Computed values

With DFT-PBEsol, we obtain for intermetallic Ni2Sn3 (P63/mmc, #194) a bulk modulus K of 108 GPa.
Calculations on intermetallic BaMg3Al2 (C2/m, #12) with DFT (r2SCAN) yield a bulk modulus K of 37 GPa.
With DFT (r2SCAN), we obtain for Ni2Cu3Zn2 (P-1) a bulk modulus K of 164 GPa.
Calculations on Ba4NiO8Sb (Cmmm, #65) with r²SCAN+U yield a bulk modulus K of 102 GPa.
Calculations on Y3Mg2CrS8 (R-3m) with DFT (r2SCAN) yield a bulk modulus K of 68 GPa.
Calculations on Li5SbTe (I41md, #109) with r²SCAN+rVV10 yield a bulk modulus K of 30 GPa.
Calculations on Y2TaPt4Ga3 (P-4m2) with DFT (r2SCAN) yield a bulk modulus K of 151 GPa.
Calculations on AsGeTe3 (P-31m, #162) with r²SCAN+rVV10 yield a bulk modulus K of 28 GPa.
With DFT (r2SCAN), we obtain for intermetallic La4NiSn8 (Pmm2, #25) a bulk modulus K of 58 GPa.
With DFT (r2SCAN), we obtain for intermetallic LaScGa2 (P4/mmm, #123) a bulk modulus K of 69 GPa.
Calculations on Ca4Cu (C2/m) with DFT (r2SCAN) yield a bulk modulus K of 21 GPa.
With DFT (r2SCAN), we obtain for lead chlorapatite (ClO12P3Pb5) a bulk modulus K of 58 GPa.